First-principles data

Rh₄Pt [Immm] / r²SCAN / shear modulus: 147 GPa / Young modulus: 376 GPa / Poisson ratio (ν): 0.28 / D_calc: 14.4 g/cm³ / inverse volume compressibility: 282 GPa / universal anisotropy index (5G_V/GR + KV/KR − 6): 0.25
K₂Rh₂USe₆ [C2/m] / r²SCAN+rVV10 / density-of-states mass of conduction electrons: 2.3 m0 / effective DOS Nc (T = 300 K): 8.7e+19 cm^-3 / splitting between the lowest CB and the next like-spin CB: 0.28 eV / hole effective mass mh*: 40 m0 / hole DOS mass mdh: 15 m0 / effective valence band density of states (300 K): 1.5e+21 cm^-3
C5H5Cl2CuNO [P21/c] / r²SCAN+rVV10 / Vzz(N): 6.37 ×10²¹ V/m² / N quadrupolar asymmetry parameter ηQ: 0.44 / unsigned quadrupole coupling constant (QCC) of N: 3.15 MHz / highest nuclear quadrupole resonance frequency of nitrogen: 2.71 MHz / Vzz(Cu): -12.8 ×10²¹ V/m² / Cu quadrupolar asymmetry parameter ηQ: 0.88
Li₄SSe [P4/mmm], (101) surface plane, 13.4-Å-thick slab / GGA-PBEsol / surface ionization potential: 4.53 eV
Zr₃Ge₂Sn [P3m1] / mBEEF (remark: doubtful: it includes the strain energy of another functional's geometry) / formation enthalpy: 0.05 eV/atom
YAuOS [P222₁] / r²SCAN / Vzz(S): -9.75 ×10²¹ V/m² / S quadrupolar asymmetry parameter ηQ: 0.58 / unsigned quadrupole coupling constant (QCC) of S: 16.4 MHz / highest nuclear quadrupole resonance frequency of sulfur: 8.64 MHz
ScMgAgAu [F4̄3m] / r²SCAN (remark: metallic, and in good metals electrons carry most of the heat) / Pugh's ratio B/G: 2.58 / longitudinal elastic wave velocity (vl): 4.13 km s⁻¹ / transverse elastic wave velocity vt: 2.09 km s⁻¹ / average speed of sound: 2.34 km s⁻¹ / Debye temperature (ΘD): 263 K / minimum lattice thermal conductivity: 0.66 W/(m·K)
aragonite-type EuCO₃ / r²SCAN / mh* (∥ b): 27 m0 / c-axis hole effective mass: 28 m0
RbKTe [Pnma] / r²SCAN+rVV10 / electron mass parallel to the c-axis: 0.27 m0 / electron mass parallel to the a-axis: 0.27 m0 / effective electron mass in the b direction: 0.28 m0
Eu2O2Te [I4/mmm] / r²SCAN / Vzz(O): -0.41 ×10²¹ V/m² / O quadrupolar asymmetry parameter ηQ: 0.00 / unsigned quadrupole coupling constant (QCC) of O: 0.254 MHz / highest nuclear quadrupole resonance frequency of oxygen: 0.076 MHz / Vzz(Te): -26.9 ×10²¹ V/m² / Te quadrupolar asymmetry parameter ηQ: 0.00
Pb₂ZrTiO₆ [R3m], H_O center, 9b (0.17, 0.83, 0.29) / r²SCAN with HSE06 band edges / zero-phonon line energy E_ZPL for capture of a hole by the defect with charge 0: 3.23 eV / relaxation energy for hole capture in charge state 0: 0.87 eV / mean phonon energy of the q → q + 1 hole-capture transition with q = 0: 78 meV / classical activation barrier to radiationless hole capture at a centre of charge 0: 1.62 eV / luminescence peak if a centre of charge 0 captures a hole radiatively: 2.37 eV / 300 K emission peak width (FWHM) for capture of a VBM hole by the 0 charge state: 0.64 eV
La₃Rh₄Si₄ [I4̄3m] / r²SCAN / La 5d projected DOS at the Fermi level (states/eV per La atom): 1.19 / La 4f projected DOS at the Fermi level (states/eV per La atom): 0.093 / Rh 4d projected DOS at the Fermi level (states/eV per Rh atom): 0.98 / Si 3p projected DOS at the Fermi level (states/eV per Si atom): 0.42
γ-CuBr / revTPSS / shear modulus (isotropic average): 9.71 GPa / tensile modulus (isotropic): 27.3 GPa / isotropic Poisson's ratio: 0.405 / elastic stiffness coefficient c11: 54.9 GPa / elastic stiffness coefficient c12: 44.3 GPa / elastic stiffness coefficient c13: 44.3 GPa; vs experiment: C11 = 43.5 GPa, C12 = 34.9 GPa
KMnTiSe3 [P-1] / r²SCAN / volume per atom: 24.6 Å3/atom
NbV6Mo2 [C2/m] / r²SCAN / bulk modulus B0: 191 GPa
Sc₃Au₄Ga₂ [C2/m] / r²SCAN / formation enthalpy: -0.78 eV/atom
Ca2MgO3 [P-3m1], Li on Ca's site / r²SCAN with HSE06 band edges (remark: further charges may be stable) / ZPL energy for electron capture by the 0 charge state: 4.67 eV / reorganization energy for electron capture by the q = 0 defect: 1.15 eV / mean phonon energy Eph for capture of an electron by the 0 charge state: 57 meV / HR factor S, lower limit (e⁻ capture, charge state 0): 20.3 / classical barrier height Eb for radiationless electron capture at defect charge 0: 2.70 eV / vertical emission energy for radiative electron capture by the 0 state: 3.52 eV
HfZr₄N₆ [Cmcm] / r²SCAN / formation enthalpy: -1.84 eV/atom
F4̄3m NbRuSb(110) covered by Fm3̄m Xe(110), fit 3 / r²SCAN+rVV10 / W_sep: 0.228 J m-2 / shortest nearest-neighbor distance across the interface: 3.08 Å / dipole potential step across the interface: -0.780 eV
LaCo₂Ge₂ [I4/mmm] / GGA-PBEsol / lowest optical-branch frequency at the BZ center (negative for an imaginary mode): 130.9 cm-1
C₁₈H₃₄CoN₄O₁₄ [P1̄] / r²SCAN+rVV10 / ∂Eg/∂p: -27.1 meV/GPa / calculated hydrostatic deformation potential of the gap (dE_g/dlnV): 0.44 eV / calculated dE_g^dir/d ln V: 0.43 eV / inverse volume compressibility: 16.2 GPa
PtSeBr₂ [P1̄] / r²SCAN+rVV10 / formation enthalpy: -0.30 eV/atom
Pnnm FeSe₂(010) covered by P4/mmm FePt(101) / r²SCAN+rVV10 / shortest nearest-neighbor distance across the interface: 2.36 Å / dipole potential step across the interface: 0.00 eV
SrCa₃Li₂ [P4mm], using the SrCa₃Zn₂ cell parameters / HSE / calculated bandgap energy: 0.00 eV